Simulation summary

scandium zirconium molybdenum oxide ScZrMoO₆ in P4₂nm, (110) surface plane, top layer O, then 2 O, from the bulk band edges
functional: r2SCAN+U
E_vac − E_CBM: 4.66 eV

FrNbS3 in Pnma
functional: r2SCAN+rVV10
energy above hull (E_hull): 0.0 meV per atom
density ρ: 4.58 g/cm3
energy of formation including the spin-orbit interaction: -1.309 eV atom⁻¹

barium holmium zinc oxide Ba₅Ho₈Zn₄O₂₁ in I4/m
functional: r2SCAN shifted to the HSE06 gap
remark: 4f levels left out
threshold energy for direct absorption of 1 per micrometer: 5.45 eV
theoretical absorption threshold measured from the band-gap energy: 0.56 eV
threshold energy for direct absorption of 10 per micrometer: 6.02 eV
α_direct at λ = 589 nm: 0.00 per μm
theoretical maximum power conversion efficiency of a 0.5 μm thick solar cell from direct absorption: 0.0 %

potassium aluminum hydride KAlH₂ in Cmcm
functional: r2SCAN meta-GGA
bulk modulus K: 20 GPa